DFT results

## half-Heusler HfIrAs
PBEsol results
unit-cell volume: 225.0 Å³
number of atoms in the cell: 12

## Li<sub>2</sub>O in Pn-3m
LDA results
unit-cell volume (6 atoms): 67.51 Å³
volume per atom: 11.25 Å³

## AgPt2CoAl4 in Cmmm
SevenNet-l3i5 (machine-learned potential) results
remark: doubtful: it relaxed to a cell whose proportions differ from the given one's by over 8%
unit-cell volume: 230.1 Å³
number of formula units Z: 2

## Ti<sub>4</sub>Al<sub>2</sub>Te in P4/nmm
r2SCAN results
unit-cell volume (Z = 2): 242.6 Å³

## Li<sub>2</sub>LuCl<sub>5</sub> in I4/m
LDA results
unit-cell volume: 342.2 Å³
number of atoms in the cell: 16

## Ca<sub>2</sub>Rh<sub>3</sub>Ir<sub>2</sub>B<sub>4</sub> in Fmmm
r2SCAN results
unit-cell volume (44 atoms): 602.8 Å³
volume per atom: 13.70 Å³

## K<sub>3</sub>Na<sub>2</sub>AlO<sub>4</sub> in P4<sub>2</sub>/nnm
PBE results
unit-cell volume (Z = 2): 370.6 Å³

## Hf<sub>2</sub>ZrIn<sub>3</sub> in Cmmm
r2SCAN results
unit-cell volume (12 atoms): 258.5 Å³
volume per atom: 21.54 Å³

## V3MoC4 in P4/mmm
PBEsol results
unit-cell volume (Z = 1): 73.09 Å³

## VS2 in P-3m1
PBE+D3(BJ) results
unit-cell volume: 47.86 Å³
number of formula units Z: 1

## Ti2Se3Te in R3m
rVV10 results
unit-cell volume (hexagonal axes): 433.4 Å³
number of formula units Z: 3
volume per atom: 24.08 Å³

## ordered Mg<sub>0.2</sub>Cd<sub>0.4</sub>Zn<sub>0.4</sub>O in R3m
PBEsol results
unit-cell volume (hexagonal axes): 401.9 Å³
number of atoms in the cell: 30
volume per atom: 13.40 Å³

## Ga<sub>3</sub>N<sub>2</sub>P in P31m
r2SCAN results
unit-cell volume: 168.2 Å³
number of formula units Z: 2

## ordered In<sub>0.5</sub>Al<sub>0.5</sub>P<sub>0.5</sub>As<sub>0.5</sub> in Pmm2
PBEsol results
unit-cell volume: 192.7 Å³
number of atoms in the cell: 8

## BaMgGe in F-43m
LDA results
unit-cell volume: 368.3 Å³
number of formula units Z: 4
volume per atom: 30.69 Å³

## LaIr<sub>2</sub>Zn<sub>2</sub> in I4/mmm
PBEsol results
unit-cell volume (Z = 2): 180.7 Å³

## Nb<sub>4</sub>TiCN<sub>4</sub> in P-6m2
HSE06 results
unit-cell volume: 105.7 Å³
number of atoms in the cell: 10

## TaV2In in Pm-3m
r2SCAN results
unit-cell volume (Z = 4): 274.7 Å³

## CaAl<sub>4</sub>As<sub>4</sub>Se in R3m
r2SCAN results
unit-cell volume (hexagonal axes): 743.2 Å³
number of atoms in the cell: 30
volume per atom: 24.77 Å³

## CuBrCl in P2<sub>1</sub>/m
r²SCAN+D3(BJ) results
remark: doubtful
unit-cell volume: 140.6 Å³
number of atoms in the cell: 6
volume per atom: 23.44 Å³

## ZnSe
PBE+SOC results
unit-cell volume (8 atoms): 193.3 Å³
volume per atom: 24.17 Å³

## tolbachite (CuCl<sub>2</sub>)
LAK results
unit-cell volume: 135.9 Å³
number of atoms in the cell: 6

## Sn2S3Te in C2/m
rVV10 results
unit-cell volume: 641.1 Å³
number of atoms in the cell: 24

## MgCdSn2P2As2 in P1
HSEsol results
unit-cell volume: 207.0 Å³
number of atoms in the cell: 8

## Ni2Po2Cl in P3m1
r2SCAN results
unit-cell volume: 237.2 Å³
number of formula units Z: 2

## Np(PO<sub>4</sub>)F<sub>2</sub> in Pmmn
r²SCAN+rVV10 results
unit-cell volume (16 atoms): 269.0 Å³

## Hf<sub>3</sub>MoSi<sub>2</sub> in Cmmm
HSE06 results
unit-cell volume (Z = 2): 209.5 Å³
volume per atom: 17.46 Å³

## Lu<sub>2</sub>Hf<sub>2</sub>O<sub>5</sub>Se<sub>2</sub> in I4/mmm
r²SCAN+D3(BJ) results
unit-cell volume (Z = 2): 365.7 Å³
volume per atom: 16.62 Å³

## InBSb<sub>2</sub> in P-4m2
PBEsol results
unit-cell volume: 101.7 Å³
number of formula units Z: 1
volume per atom: 25.42 Å³

## Pd<sub>2</sub>Cd<sub>5</sub>Au in Cmmm
PET-OMat-S (machine-learned potential) results
remark: doubtful: it relaxed to a cell whose proportions differ from the given one's by over 8%
unit-cell volume (16 atoms): 301.5 Å³
volume per atom: 18.84 Å³

## CsRb<sub>3</sub>Au<sub>4</sub> in Pmm2
r2SCAN results
unit-cell volume: 296.8 Å³
number of formula units Z: 1
volume per atom: 37.10 Å³

## TiGeSi in Cmcm
r2SCAN results
unit-cell volume (Z = 4): 181.7 Å³